At the HSE level, Pt4P3N5 (R3) shows a volume of the unit cell (hexagonal axes, Z = 3) of 411.9 Å³.
According to PET-OMAD-S (machine-learned potential), zirconium tantalum nitride (Zr₃TaN) (Pm3̄m, #221) has a volume of the unit cell (Z = 1) of 88.02 Å³.
At the AM05 level, CsNa2VSe4 (I-42m) shows a volume of the unit cell of 515.5 Å³ and a number of formula units Z of 2.
According to r2SCAN+rVV10, Ba3N4 (Immm) has a volume of the unit cell (14 atoms) of 328.9 Å³ and a volume per atom of 23.49 Å³.
At the r²SCAN level, cobalt aluminum silicide (CoAlSi) (P4mm, #99) shows a volume of the unit cell of 40.08 Å³ and a number of atoms in the cell of 3.
According to PET-OMat-S (machine-learned potential), intermetallic FeCo₃Mn₄ (Im3̄m, #229) has a volume of the unit cell (Z = 2) of 183.0 Å³.
At the r²SCAN level, KScCuO3 (Imm2) shows a volume of the unit cell (Z = 2) of 147.4 Å³ and a volume per atom of 12.28 Å³.
At the PBE+D3(BJ) level, indium lithium oxide (InLi₇O₄) (Pmmm, #47) shows a volume of the unit cell of 131.7 Å³ and a number of atoms in the cell of 12.
At the SevenNet-0 (machine-learned potential) level, intermetallic Ti₃Co₂Cu (P3̄m1, #164) shows a volume of the unit cell (Z = 1) of 81.27 Å³.
According to r2SCAN+rVV10, yttrium indium telluride (Y₄InTe₃) (Cmmm, #65) has a volume of the unit cell of 470.1 Å³ and a number of atoms in the cell of 16.
At the GGA-PBEsol level, CuPt-ordered In₂PAs shows a volume of the unit cell (hexagonal axes) of 321.5 Å³ and a number of formula units Z of 3.
According to HSE, Fr2Rb2Cu3AgTe4 (Cm) has a volume of the unit cell of 827.9 Å³ and a number of formula units Z of 2.